We ran rev-vdW-DF2 on trigonal ZrSiTe (P-3m1) and found that its D<sub>calc</sub> is 5.92 g/cm³ and its density of states at the Fermi level is 0.26 per eV per atom. Measurements on ZrSiTe (tetragonal, P4/nmm) find a density of 6.309 g/cm³ (X-ray density from lattice parameters).